Simulation summary

[PET-OMat-S (machine-learned potential)] AlBiGaSb (space group No. 156): unit cell volume (Z = 1) = 127.6 Å³, volume per atom = 31.89 Å³
[r2SCAN+U+rVV10] ScCrO2Br2 (space group Pmm2): unit-cell volume (Z = 1) = 112.6 Å³
[r2SCAN+D3(BJ)] S8Si3Zr (space group No. 164): cell volume V = 232.2 Å³, number of atoms in the cell = 12
[r2SCAN0] Ba24O36ScSr11 (space group No. 25): conventional cell volume = 1398 Å³, number of formula units Z = 1, volume per atom = 19.41 Å³
[HSE] BiCsF6Rb2 (space group No. 146): volume of the conventional unit cell (hexagonal axes) = 709.7 Å³, number of atoms in the cell = 30, volume per atom = 23.66 Å³
[r2SCAN+rVV10] Co4NiPt (space group No. 187): cell volume (6 atoms) = 69.63 Å³, volume per atom = 11.61 Å³
[SevenNet-l3i5 (machine-learned potential)] AgMg3Ru2 (space group No. 123): volume of the conventional unit cell = 98.09 Å³, number of atoms in the cell = 6
[MACE-MPA-0 (machine-learned potential)] F6Li2Nb (space group No. 149) (remark: doubtful: it relaxed to a cell whose proportions differ from the given one's by over 8%): cell volume V (9 atoms) = 114.7 Å³
[r²SCAN] Al2Cu2Zn (space group No. 59): cell volume (10 atoms) = 143.9 Å³
[GGA-PBEsol] AgBa2CuF2Te2 (space group No. 115): volume of the conventional unit cell = 183.9 Å³, number of formula units Z = 1, volume per atom = 22.99 Å³
[HSE] In3Nb5 (space group No. 65): unit-cell volume (Z = 2) = 303.0 Å³, volume per atom = 18.94 Å³
[r2SCAN+rVV10] Br6MgNpTl (space group No. 163): unit cell volume (18 atoms) = 624.4 Å³, volume per atom = 34.69 Å³